crystal & space group & method & remark & result \\
\hline
C₄O₁₂SrZn₃ & R32, rhombohedral & r2SCAN meta-GGA & has imaginary modes; without LO-TO splitting & highest zone-center phonon frequency 1506 cm⁻¹ \\
non-crystalline Al/Si-doped In₂O₃ (13 cation % Al and 9 cation % Si) & - & r2SCAN+rVV10 & a learned potential made the glass; this method failed its lab check; its conductivities tend to be low & Allen-Feldman thermal conductivity at 300 K 0.725 W/(m K); thermal diffusivity at 300 K 0.301 mm²/s \\